Calculated properties

With GGA-PBEsol, we obtain for the (010) face of ZrMo3C2N2 (space group C2/m) (film thickness 4.4 Å) a surface energy of 2.86 J/m2.
Calculations on Ca2Ni4InAs3 (space group P-4m2) with r²SCAN yield an elastic constant (C11) of 160 GPa, an elastic constant (C12) of 57.2 GPa, an elastic constant (C13) of 87.4 GPa, an elastic constant (C33) of 158 GPa, an elastic constant (C44) of 43.3 GPa and an elastic constant (C66) of 41.5 GPa.